Computed values

## calcium yttrium arsenide (Ca3YAs3) (space group P213)
r²SCAN with spin–orbit coupling results
SOC-induced split-off energy of the valence band: 0.25 eV
valence-band spin-splitting energy: 0.00 meV
magnitude of the conduction-band spin splitting: 5 meV

## ZnInGaSe2S2 (space group C2)
r²SCAN with spin–orbit coupling results
SOC-induced split-off energy of the valence band: 0.24 eV
valence-band spin-splitting energy: 0.00 meV
linear spin-splitting coefficient for holes: 0.18 eV Å
magnitude of the conduction-band spin splitting: 0.00 meV
k-linear conduction-band spin-splitting coefficient: 0.15 eV Å

## Sr2SeBr2 (space group R-3m)
r²SCAN with spin–orbit coupling results
SOC-induced split-off energy of the valence band: 0.37 eV
valence-band spin-splitting energy: 0.00 meV
linear spin-splitting coefficient for holes: 0.00 eV Å
magnitude of the conduction-band spin splitting: 0.00 meV
k-linear conduction-band spin-splitting coefficient: 0.00 eV Å

## rubidium potassium tantalum selenide (RbK2TaSe4) (space group I-42m)
r²SCAN with spin–orbit coupling results
SOC-induced split-off energy of the valence band: 0.19 eV
valence-band spin-splitting energy: 0.00 meV
linear spin-splitting coefficient for holes: 0.08 eV Å
magnitude of the conduction-band spin splitting: 0.00 meV
k-linear conduction-band spin-splitting coefficient: 0.07 eV Å

## barium gallium niobium oxide (Ba2GaNbO6) (space group Fm-3m)
r²SCAN with spin–orbit coupling results
SOC-induced split-off energy of the valence band: 0.018 eV
valence-band spin-splitting energy: 0.00 meV
linear spin-splitting coefficient for holes: 0.00 eV Å
magnitude of the conduction-band spin splitting: 0.00 meV
k-linear conduction-band spin-splitting coefficient: 0.00 eV Å

## Rb2KIrH6 (space group Fm-3m)
r²SCAN with spin–orbit coupling results
SOC-induced split-off energy of the valence band: 0.61 eV
valence-band spin-splitting energy: 0.00 meV
linear spin-splitting coefficient for holes: 0.00 eV Å
magnitude of the conduction-band spin splitting: 0.00 meV
k-linear conduction-band spin-splitting coefficient: 0.00 eV Å

## gallium aluminum arsenide (Ga7AlAs8) (space group F-43m)
r²SCAN with spin–orbit coupling results
SOC-induced split-off energy of the valence band: 0.32 eV
valence-band spin-splitting energy: 0.00 meV
magnitude of the conduction-band spin splitting: 0.00 meV

## La2BiH2I (space group P-3m1)
r²SCAN with spin–orbit coupling results
SOC-induced split-off energy of the valence band: 1.31 eV
valence-band spin-splitting energy: 0.00 meV
linear spin-splitting coefficient for holes: 0.00 eV Å
magnitude of the conduction-band spin splitting: 0.00 meV
k-linear conduction-band spin-splitting coefficient: 0.00 eV Å

## gallium arsenide (GaAs)
r²SCAN with spin–orbit coupling results
SOC-induced split-off energy of the valence band: 0.33 eV
valence-band spin-splitting energy: 0.00 meV
magnitude of the conduction-band spin splitting: 0.00 meV

## calcium lanthanum cobalt oxide (CaLaCoO4) (space group I4mm)
r²SCAN with spin–orbit coupling results
SOC-induced split-off energy of the valence band: 0.060 eV
valence-band spin-splitting energy: 8 meV
magnitude of the conduction-band spin splitting: 0.00 meV

## Li2BrCl (space group P-4m2)
r²SCAN with spin–orbit coupling results
SOC-induced split-off energy of the valence band: 0.41 eV
valence-band spin-splitting energy: 0.00 meV
magnitude of the conduction-band spin splitting: 0.00 meV

## NaCa2SbO (space group P4/mmm)
r²SCAN with spin–orbit coupling results
SOC-induced split-off energy of the valence band: 0.53 eV
valence-band spin-splitting energy: 0.00 meV
linear spin-splitting coefficient for holes: 0.00 eV Å
magnitude of the conduction-band spin splitting: 0.00 meV
k-linear conduction-band spin-splitting coefficient: 0.00 eV Å